Calculations on Na2Ta3S6 (P-62m) with phonons alone in r2SCAN, at 300 K yield an electron mean free path λ at 300 K (r2SCAN) of 3.9 nm. Calculations on Li2PtSb (#216) with phonons alone in r2SCAN, at 300 K yield an electron mean free path λ at 300 K (r2SCAN) of 7.4 nm. With phonons alone in r2SCAN, at 300 K, we obtain for As4S3Sc8 (#12) an electron mean free path λ at 300 K (r2SCAN) of 5.9 nm.